Within r²SCAN, Sc5Sb4S (I4/mmm) is found to have a mean ε2 of the transitions between bands from 800 to 2500 nm of 13.4, a mean absorption of a small sphere in water from 700 to 1350 nm of 6.3 μm² per μm³ and a mean absorption of a small sphere in water from 400 to 700 nm of 13.7 μm² per μm³.
ZnHf2S4 (P-3m1) was studied in r²SCAN, where its mean ε2 of the transitions between bands from 800 to 2500 nm equals 8.1, its mean absorption of a small sphere in water from 700 to 1350 nm equals 21.0 μm² per μm³ and its mean absorption of a small sphere in water from 400 to 700 nm equals 9.7 μm² per μm³.